When Ca3Cu2O4Cl2 (I4/mmm) is calculated with r2SCAN+U, the total spin moment per formula unit is 0.00 μB.
When the bismuth rhodium oxide BiRh₂O₅ (Pnma, no. 62) is calculated with r2SCAN meta-GGA, the total spin moment per formula unit is 0.00 μB.
We ran r2SCAN meta-GGA on the thallium nickel gallium fluoride TlNiGaF₆ (P312, no. 149) (remark: another spin order may be lower) and found that its total spin moment per formula unit is 2.00 μB.
When Rh₂Sr₃Si₃O₁₂ (Ia3̄d, no. 230) is calculated with r2SCAN meta-GGA, the total spin moment per formula unit is 0.00 μB.
When the indium aluminum arsenide In₂AlAs₃ (Pmn2₁, no. 31) is calculated with r2SCAN+rVV10, the total spin moment per formula unit is 0.00 μB.
We ran HSE06 hybrid DFT on intermetallic Pt₂Ni (I4/mmm, no. 139) and found that its total spin moment per formula unit is 1.72 μB.
When the vanadium fluoride V₃F₇ (C2/c, no. 15) is calculated with r2SCAN+rVV10, the total spin moment per formula unit is 0.00 μB.
When intermetallic NaLu₂Os (Fm3̄m, no. 225) is calculated with r2SCAN+rVV10, the total spin moment per formula unit is 0.00 μB.
We ran r2SCAN meta-GGA on the bismuth copper scandium oxide Bi₂Cu₄Sc₃O₆ (P3̄m1, no. 164) and found that its total spin moment per formula unit is 0.00 μB.
We ran DFT (PBE) on intermetallic NbV₂Pd₅Ni₄ (Pmmn, no. 59) and found that its total spin moment per formula unit is 0.46 μB.
When Ta2Se (C2/m) is calculated with r2SCAN meta-GGA, the total spin moment per formula unit is 0.00 μB.
When Sm5Tl4 (P63/mcm) is calculated with r2SCAN meta-GGA (remark: 4f moments left out), the total spin moment per formula unit is 0.84 μB.
We ran r2SCAN+rVV10 on the sodium manganese fluoride NaMnF₃ (Pnma, no. 62) (remark: in its own antiferromagnetic order) and found that its total spin moment per formula unit is 0.00 μB.
We ran r2SCAN meta-GGA on TlCs₃As₄F₁₆ (P1, no. 1) and found that its total spin moment per formula unit is 0.00 μB.
We ran r2SCAN meta-GGA on the magnesium nickel boride Mg₂NiB₂ (P4/mbm, no. 127) and found that its total spin moment per formula unit is 0.00 μB.
We ran DFT (PBEsol) on intermetallic TiTaRuCo (P4mm, no. 99) (remark: another spin order may be lower) and found that its total spin moment per formula unit is 1.31 μB.
We ran r2SCAN meta-GGA on Cs3TaO4 (Pnma) and found that its total spin moment per formula unit is 0.00 μB.
We ran r2SCAN meta-GGA on intermetallic CaLa₃Pt₂ (Pmc2₁, no. 26) and found that its total spin moment per formula unit is 0.00 μB.
We ran r2SCAN meta-GGA on L12 MnPd₃ (remark: other calculations of this phase find no net moment) and found that its total spin moment per formula unit is 5.00 μB.
We ran WC on VHf₃CN₃ (Amm2, no. 38) (remark: another spin order may be lower) and found that its total spin moment per formula unit is 0.83 μB.
When the tantalum manganese lead silicide TaMnPb₂Si₂ (C2/m, no. 12) is calculated with revPBE (remark: another spin order may be lower), the total spin moment per formula unit is 3.31 μB.
We ran rVV10 on VTe2 (P-6m2) (remark: other calculations of this phase find no net moment) and found that its total spin moment per formula unit is 0.94 μB.
When intermetallic MnPd (P4/mmm, no. 123) is calculated with PBEsol+SOC, the total spin moment per formula unit is 0.00 μB.
When intermetallic Co₂Ni₂Cu (R3̄m, no. 166) is calculated with RPBE (remark: another spin order may be lower), the total spin moment per formula unit is 4.52 μB.
When the rubidium copper nickel fluoride Rb₂Cu₃NiF₁₂ (R3̄m, no. 166) is calculated with r2SCAN+U, the total spin moment per formula unit is 0.34 μB.
When BaSrCrNbO6 (F-43m) is calculated with PBEsol+SOC (remark: not the ground state), the total spin moment per formula unit is 3.00 μB.
We ran r2SCAN meta-GGA on RbAgMnF6 (Imma) (remark: another spin order may be lower) and found that its total spin moment per formula unit is 3.50 μB.
When the iron cobalt oxide FeCoO₂ (P3m1, no. 156) is calculated with DFT (PBEsol) (remark: another spin order may be lower), the total spin moment per formula unit is 6.82 μB.
We ran r2SCAN+U on the cesium cobalt fluoride Cs₂CoF₅ (P4/mmm, no. 123) and found that its total spin moment per formula unit is 0.00 μB.
When HfTi₂C₂Bi (P6₃/mmc, no. 194) is calculated with r2SCAN meta-GGA, the total spin moment per formula unit is 0.00 μB.
We ran HSE06 hybrid DFT on Al₂InAuPd₂Ti₃Li₂ (Imm2, no. 44) and found that its total spin moment per formula unit is 0.00 μB.
When the palladium silver cadmium phosphide Pd₄AgCdP (P4/mmm, no. 123) is calculated with DFT (PBEsol), the total spin moment per formula unit is 0.00 μB.